Calculations on the (110) surface of Hf3TaFe4 in P4/mmm (10.9 Å film) with GGA-PBEsol yield an electron work function of 4.42 eV. With GGA-PBEsol, we obtain for Zr₂GeN in P6₃/mmc a ρ(300 K) of 19.4 μΩ-cm. Calculations on Zr₂VTe₄ in C2/m with r2SCAN+rVV10 yield a magnitude of ms(Zr) with SOC of 0.15 μB and a magnitude of ms(V) with SOC of 2.32 μB. Calculations on a film, in (110) orientation, of AgCu₃ (slab thickness ca. 8 Å, Miller indices {100} referred to the underlying cubic lattice) with GGA-PBEsol yield a cell length a of 3.783 Å, a b lattice parameter of 7.107 Å, a mean nearest-neighbour (NN) spacing of 2.482 Å and a geometric thickness (center to center of the outermost atoms) of 6.027 Å. With Stillinger-Weber (force field), we obtain for Zn4SeSTe2 in Fmm2 a mean atomic volume of 24.9 A^3/atom. With r²SCAN, we obtain for BaGeTeO₆ in P312 a static εr of 9.7. With r2SCAN+rVV10, we obtain for C2/m As2Te3(001) on Fm-3m SrF2(111) a work of interfacial separation of 0.26 J/m2, a minimum interfacial distance of 2.95 Å and an interfacial dipole energy of 0.20 eV. Calculations on cubic ScPdSb(110)/TiO₂(110) (P4₂/mnm) with r2SCAN+rVV10 yield a work of interfacial separation of 1.73 J/m2, a minimum interfacial distance of 1.95 Å and an interfacial dipole energy of -0.785 eV. Calculations on ZnIn₄N₄S in R3m (biaxially strained by -1% in the (0001) plane) with PET-OMAD-S (machine-learned potential) yield a mean atomic volume of 16.0 A^3/atom. Calculations on K₄NaCe₃Se₈ in R-3m with r2SCAN+rVV10 yield a mean atomic volume of 29.9 A^3/atom. Calculations on Zr6OS in R-3 with r²SCAN yield a Zr–O nearest-neighbor distance of 2.27 Å and a Zr–S nearest-neighbor distance of 2.48 Å. With r2SCAN+rVV10, we obtain for rhombohedral HgIn(11-20)/pyrite-type PdSb₂(100) a work of interfacial separation of 1.23 J/m2, a minimum interfacial distance of 2.67 Å and a work function of HgIn minus that of PdSb₂ of -0.608 eV. Calculations on Tb₂PtAl₆Si₄ in R-3m with r²SCAN yield a plasma frequency of 4.0 eV, a root mean square electron velocity on the Fermi surface of 0.75 ×10⁶ m/s, a logarithmic average phonon frequency ω_log of 22 meV, an α²F(ω)/ω-weighted RMS phonon energy of 29 meV, an electron-phonon coupling constant λ times mean square phonon energy of 200 meV² and a phonon energy at which the cumulative electron-phonon coupling λ(ω) reaches half its total of 23 meV. With HSE06, we obtain for magnesium-site rhodium in wurtzite magnesium selenide (1 in every 24 substituted) (remark: doubtful: it includes the strain energy of another functional's geometry) a ΔE_sub of 3.23 eV. With r2SCAN shifted to the HSE06 gap, we obtain for LiBa3Pu2O9 in Cm a principal refractive index at 589 nm (18° from a) of 2.16, a n (E ∥ b, λ = 589 nm) of 2.16 and a n at 589 nm along the indicatrix axis 18° from the crystallographic c axis of 2.21. Calculations on Hf₂Ir₃CuSi₄ in P-4m2 with r²SCAN yield an elastic stiffness coefficient c33 of 291.5 GPa, an elastic stiffness coefficient c44 of 57.06 GPa, a Hill-averaged Poisson ratio of 0.391, a longitudinal sound speed in the polycrystalline material of 4.718 km/s, a shear sound speed (polycrystalline) of 2.000 km/s and a θD from the mean sound velocity of 271.2 K. With HSE06, we obtain for the O 1s core level of tungsten trioxide in Pm-3m a VBM-referenced binding energy (BE) of 526.65 eV. Calculations on MgBe₂Sc₂Ti₂O₁₀ in P2₁/c (temperature: 300) with Boltzmann equation in r2SCAN yield an average lattice thermal conductivity at 300 K (r2SCAN) of 8.5 W/(m·K), a lattice contribution to the thermal conductivity along the least conducting axis at 300 K, calculated by solving the BTE with the r²SCAN functional of 7.55 W/(m·K), a κL,max/κL,min at 300 K (r2SCAN, BTE) of 1.25, a mean phonon Γ/ω at 300 K (r2SCAN BTE) of 1.76 % and a fraction of the phonon thermal conductivity carried by interband tunneling at 300 K (r2SCAN BTE) of 10.19 %. With r²SCAN, we obtain for Ba₂MgSn₆ in P-3m1 a Fermi-level density of states g(EF) in the presence of SOC of 0.40 per eV per atom. With r²SCAN, we obtain for Mn₂PdPt in I4/mmm a number of 3d electrons per manganese atom in filled states of 5.4, a centroid of the occupied Mn 3d PDOS (EF = 0) of -3.88 eV, a number of 4d electrons per palladium atom in filled states of 9.4, a centroid of the occupied Pd 4d PDOS (EF = 0) of -3.87 eV, a number of 5d electrons per platinum atom in filled states of 9.2 and a centroid of the occupied Pt 5d PDOS (EF = 0) of -4.01 eV. Calculations on Rb₂NdYS₄ in P2/m with r2SCAN+rVV10 yield an Y–S nearest-neighbor distance of 2.77 Å, a Nd–S nearest-neighbor distance of 2.84 Å and a Rb–S nearest-neighbor distance of 3.29 Å. With HSE06 + SOC, we obtain for electrons as charge carriers in RbInTe₂ in I4/mcm a (PF/τ)_max (300 K) of 11 ×10¹⁰ W/(m K² s), a (PF/τ)_max (600 K) of 27 ×10¹⁰ W/(m K² s) and a (PF/τ)_max (900 K) of 43 ×10¹⁰ W/(m K² s). Calculations on KHgScF₆ in P-31c with r2SCAN shifted to the HSE06 gap yield a n⊥c (λ = 589 nm) of 1.51 and a refractive index for 589 nm light polarised parallel to the c-axis of 1.46. With r²SCAN, we obtain for the (100) facet of Sc₃Sb₂Te in C2/m (14.5 Å thick layer) a calculated band gap of 0.00 eV.